DFT results

[r2SCAN meta-GGA] cobalt rhodium antimonide CoRhSb2 (P-3m1, no. 164): states at the Fermi level per eV per atom of its element (Co 3d) = 0.76, states at the Fermi level per eV per atom of its element (Rh 4d) = 0.43, states at the Fermi level per eV per atom of its element (Sb 5s) = 0.035, states at the Fermi level per eV per atom of its element (Sb 5p) = 0.27
[r2SCAN meta-GGA] intermetallic Y6AgIn3 (P21/m, no. 11): states at the Fermi level per eV per atom of its element (Y 4d) = 0.90, states at the Fermi level per eV per atom of its element (Ag 4d) = 0.088, states at the Fermi level per eV per atom of its element (In 5s) = 0.023, states at the Fermi level per eV per atom of its element (In 5p) = 0.35
[r2SCAN meta-GGA] lanthanum palladium phosphide La2Pd5P2 (P4/mmm, no. 123): states at the Fermi level per eV per atom of its element (La 5d) = 0.25, states at the Fermi level per eV per atom of its element (La 4f) = 0.028, states at the Fermi level per eV per atom of its element (Pd 4d) = 0.13, states at the Fermi level per eV per atom of its element (P 3p) = 0.18
[r2SCAN meta-GGA] intermetallic La2RuCu (Fm-3m, no. 225): states at the Fermi level per eV per atom of its element (La 5d) = 0.57, states at the Fermi level per eV per atom of its element (La 4f) = 0.090, states at the Fermi level per eV per atom of its element (Ru 4d) = 0.66, states at the Fermi level per eV per atom of its element (Cu 3d) = 0.079
[r2SCAN meta-GGA] intermetallic BaNiPtIn2 (P4/nmm, no. 129): states at the Fermi level per eV per atom of its element (Ba 5d) = 0.45, states at the Fermi level per eV per atom of its element (Ni 3d) = 0.68, states at the Fermi level per eV per atom of its element (Pt 5d) = 0.27, states at the Fermi level per eV per atom of its element (In 5s) = 0.086, states at the Fermi level per eV per atom of its element (In 5p) = 0.54
[r2SCAN meta-GGA] intermetallic Mg3Bi (Pm-3m, no. 221): states at the Fermi level per eV per atom of its element (Bi 6s) = 0.039, states at the Fermi level per eV per atom of its element (Bi 6p) = 0.23
[r2SCAN meta-GGA] ZrFe2SiC (Cmcm, no. 63): states at the Fermi level per eV per atom of its element (Zr 4d) = 0.47, states at the Fermi level per eV per atom of its element (Fe 3d) = 0.53, states at the Fermi level per eV per atom of its element (Si 3p) = 0.075, states at the Fermi level per eV per atom of its element (C 2p) = 0.10
[r2SCAN meta-GGA] intermetallic Y2Ga8Al (P4/mmm, no. 123): states at the Fermi level per eV per atom of its element (Y 4d) = 0.37, states at the Fermi level per eV per atom of its element (Ga 4s) = 0.094, states at the Fermi level per eV per atom of its element (Ga 4p) = 0.25, states at the Fermi level per eV per atom of its element (Al 3p) = 0.12
[r²SCAN+rVV10] ordered Y3GeTe0.5Se1.5 (C2/m, no. 12): states at the Fermi level per eV per atom of its element (Y 4d) = 0.46, states at the Fermi level per eV per atom of its element (Ge 4s) = 0.002, states at the Fermi level per eV per atom of its element (Ge 4p) = 0.091, states at the Fermi level per eV per atom of its element (Te 5s) = 0.003, states at the Fermi level per eV per atom of its element (Te 5p) = 0.073, states at the Fermi level per eV per atom of its element (Se 4p) = 0.050
[r2SCAN meta-GGA] ruthenium iridium copper boride RuIr3Cu2B3 (Amm2, no. 38): states at the Fermi level per eV per atom of its element (Ru 4d) = 1.12, states at the Fermi level per eV per atom of its element (Ir 5d) = 0.59, states at the Fermi level per eV per atom of its element (Cu 3d) = 0.15, states at the Fermi level per eV per atom of its element (B 2p) = 0.10
[r2SCAN meta-GGA] palladium copper antimonide Pd8Cu2Sb (C2/m, no. 12): states at the Fermi level per eV per atom of its element (Pd 4d) = 0.49, states at the Fermi level per eV per atom of its element (Cu 3d) = 0.17, states at the Fermi level per eV per atom of its element (Sb 5s) = 0.070, states at the Fermi level per eV per atom of its element (Sb 5p) = 0.36
[r2SCAN meta-GGA] Sc4P2Se (R-3m, no. 166): states at the Fermi level per eV per atom of its element (Sc 3d) = 0.74, states at the Fermi level per eV per atom of its element (P 3p) = 0.038, states at the Fermi level per eV per atom of its element (Se 4p) = 0.057
[r²SCAN+rVV10] cobalt manganese selenide CoMn5Se12 (C2/m, no. 12): states at the Fermi level per eV per atom of its element (Co 3d) = 0.38, states at the Fermi level per eV per atom of its element (Mn 3d) = 0.10, states at the Fermi level per eV per atom of its element (Se 4p) = 0.33
[r2SCAN meta-GGA] intermetallic Ti2MnAg (P4/mmm, no. 123): states at the Fermi level per eV per atom of its element (Ti 3d) = 0.90, states at the Fermi level per eV per atom of its element (Mn 3d) = 0.29, states at the Fermi level per eV per atom of its element (Ag 4d) = 0.062
[r2SCAN meta-GGA] ScZr2Pt9 (P4/mmm): states at the Fermi level per eV per atom of its element (Sc 3d) = 0.049, states at the Fermi level per eV per atom of its element (Zr 4d) = 0.079, states at the Fermi level per eV per atom of its element (Pt 5d) = 0.34
[r2SCAN meta-GGA] Hf3TiIn2C2 (P3m1): states at the Fermi level per eV per atom of its element (Hf 5d) = 0.35, states at the Fermi level per eV per atom of its element (Ti 3d) = 0.53, states at the Fermi level per eV per atom of its element (In 5s) = 0.029, states at the Fermi level per eV per atom of its element (In 5p) = 0.10, states at the Fermi level per eV per atom of its element (C 2p) = 0.026
[r2SCAN meta-GGA] intermetallic PdAu3Zn6 (P21/m, no. 11): states at the Fermi level per eV per atom of its element (Pd 4d) = 0.18, states at the Fermi level per eV per atom of its element (Au 5d) = 0.062, states at the Fermi level per eV per atom of its element (Zn 3d) = 0.006
[r²SCAN+rVV10] silver palladium telluride Ag5PdTe6 (C2/m, no. 12): states at the Fermi level per eV per atom of its element (Ag 4d) = 0.14, states at the Fermi level per eV per atom of its element (Pd 4d) = 0.29, states at the Fermi level per eV per atom of its element (Te 5s) = 0.014, states at the Fermi level per eV per atom of its element (Te 5p) = 0.74
[r2SCAN meta-GGA] Hf2CoIr (Fm-3m): states at the Fermi level per eV per atom of its element (Hf 5d) = 0.28, states at the Fermi level per eV per atom of its element (Co 3d) = 0.11, states at the Fermi level per eV per atom of its element (Ir 5d) = 0.15
[r2SCAN meta-GGA] HfTi2Rh (P4/mmm): states at the Fermi level per eV per atom of its element (Hf 5d) = 0.53, states at the Fermi level per eV per atom of its element (Ti 3d) = 1.31, states at the Fermi level per eV per atom of its element (Rh 4d) = 0.66
[r2SCAN meta-GGA] strontium palladium bismuth arsenide Sr2Pd4Bi3As (P-4m2, no. 115): states at the Fermi level per eV per atom of its element (Sr 4d) = 0.37, states at the Fermi level per eV per atom of its element (Pd 4d) = 0.31, states at the Fermi level per eV per atom of its element (Bi 6s) = 0.032, states at the Fermi level per eV per atom of its element (Bi 6p) = 0.58, states at the Fermi level per eV per atom of its element (As 4s) = 0.092, states at the Fermi level per eV per atom of its element (As 4p) = 0.41
[r2SCAN meta-GGA] titanium oxide Ti6O (P-31c, no. 163): states at the Fermi level per eV per atom of its element (Ti 3d) = 0.58, states at the Fermi level per eV per atom of its element (O 2p) = 0.008
[r2SCAN meta-GGA] kappa-phase Zr9Re4B: states at the Fermi level per eV per atom of its element (Zr 4d) = 0.68, states at the Fermi level per eV per atom of its element (Re 5d) = 0.46, states at the Fermi level per eV per atom of its element (B 2p) = 0.11
[r2SCAN meta-GGA] L21 Ru2VGe: states at the Fermi level per eV per atom of its element (Ru 4d) = 0.20, states at the Fermi level per eV per atom of its element (V 3d) = 2.03, states at the Fermi level per eV per atom of its element (Ge 4s) = 0.061, states at the Fermi level per eV per atom of its element (Ge 4p) = 0.063